Crystal & Symmetry & Theory & Hole mass in the heaviest direction [m_e] & Hole density of states mass [m_e] & Effective density of valence states at 300 K [per cm³] \\
\hline
ordered GeTe0.2Se0.8 & C2/m & HSE06+SOC & 0.069 & 0.086 & 6.3e+17 \\